Computed values

With r²SCAN+U, we obtain for Sr$_3$NiOs$_2$O$_9$ in P$\bar{3}$m1 (remark: has imaginary modes) a phonon ω$_{min}$ (imaginary modes negative) of -123 cm-1 and a maximum phonon frequency of 819 cm-1. Calculations on K$_3$As$_2$Br$_9$ in P6$_3$/m with r²SCAN+rVV10 (remark: has imaginary modes) yield a phonon ω$_{min}$ (imaginary modes negative) of -16 cm-1, a maximum phonon frequency of 248 cm-1 and a highest LO phonon frequency at Γ of 247 cm-1. Calculations on AsTeO$_5$ in C2/c with r2SCAN meta-GGA (remark: has imaginary modes) yield a phonon ω$_{min}$ (imaginary modes negative) of -622 cm-1. With r²SCAN+U, we obtain for RbAlVF6 in Imma (remark: has imaginary modes) a phonon ω$_{min}$ (imaginary modes negative) of -31 cm-1, a maximum phonon frequency of 706 cm-1 and a highest LO phonon frequency at Γ of 702 cm-1. Calculations on indium(I) selenide (In$_2$Se) in Pnnm with r²SCAN+rVV10 (remark: has imaginary modes) yield a phonon ω$_{min}$ (imaginary modes negative) of -29 cm-1 and a maximum phonon frequency of 157 cm-1. With r²SCAN+rVV10, we obtain for In2HfF6 in P-3m1 (remark: has imaginary modes) a phonon ω$_{min}$ (imaginary modes negative) of -24 cm-1 and a maximum phonon frequency of 632 cm-1. Calculations on MnTiTaO$_6$ in P4$_2$nm with r²SCAN+U (remark: has imaginary modes) yield a phonon ω$_{min}$ (imaginary modes negative) of -103 cm-1 and a maximum phonon frequency of 816 cm-1. With r²SCAN+U, we obtain for Ca$_2$NiF$_6$ in P4$_2$/mnm (remark: has imaginary modes) a phonon ω$_{min}$ (imaginary modes negative) of -16 cm-1, a maximum phonon frequency of 516 cm-1 and a highest LO phonon frequency at Γ of 516 cm-1.